When ScP3O9 (space group Cc, #9) is calculated with r²SCAN, the elastic constant (C11) is 116 GPa, the elastic constant (C12) is 28.0 GPa, the elastic constant (C13) is 13.6 GPa, the elastic constant (C22) is 101 GPa, the elastic constant (C23) is 30.9 GPa and the elastic constant (C33) is 76.0 GPa.

When CuSeO4·H2O (space group P-1, #2) is calculated with r²SCAN, the rms displacement at 298 K (Cu, a) is 0.092 Å, the rms displacement at 298 K (Cu, b) is 0.104 Å, the rms displacement at 298 K (Cu, c) is 0.096 Å, the rms displacement at 298 K (H, a) is 0.175 Å, the rms displacement at 298 K (H, b) is 0.177 Å and the rms displacement at 298 K (H, c) is 0.182 Å.

When a Sc interstitial in NbScO4 (space group Pnc2, #30) is calculated with r²SCAN with HSE06 band edges (remark: further charges may be stable), the zero phonon line (hole capture at charge +2) is 3.81 eV, the relaxation energy (hole capture at charge +2) is 0.40 eV, the mean phonon energy (hole capture at charge +2) is 85 meV, the lower bound on the Huang Rhys factor (hole capture at charge +2) is 4.7, the classical barrier to nonradiative capture (hole capture at charge +2) is 7.20 eV and the emission peak if radiative (hole capture at charge +2) is 3.41 eV.

We ran r²SCAN+rVV10 on amorphous HfO2-SiO2-La2O3-TiO2 (molar ratio 55.9:30.1:7.5:6.5) (remark: a learned potential made the glass) and found that its mean Born charge (Hf) is 4.81 e, its mean Born charge (La) is 4.21 e, its mean Born charge (O) is -2.25 e, its mean Born charge (Si) is 3.47 e and its mean Born charge (Ti) is 4.56 e.

When Fe2Ge3 (space group Pcca, #54) is calculated with r²SCAN, the electrons per atom (filled shells, Fe 3d) is 7.0, the band centre from the valence band top (filled shells, Fe 3d) is -2.12 eV, the electrons per atom (filled shells, Ge 4s) is 1.5, the band centre from the valence band top (filled shells, Ge 4s) is -8.58 eV, the electrons per atom (filled shells, Ge 4p) is 2.7 and the band centre from the valence band top (filled shells, Ge 4p) is -3.89 eV.

We ran r²SCAN on ULiKS3 (space group Cmcm, #63) and found that its energy above hull is 0.0 meV/atom, its cohesive energy is 4.53 eV/atom, its density is 4.25 g/cm³ and its formation energy with spin-orbit coupling is -1.739 eV/atom.

When Pb5Se3Te2 (space group R-3m, #166) is calculated with r²SCAN, the volume is 31.5 Å³/atom.

We ran r²SCAN on Al5La3S12 (space group Ia-3d, #230) (at 600 K) and found that its frequency below which heat is carried (50%) is 37 cm-1 and its frequency below which heat is carried (90%) is 102 cm-1.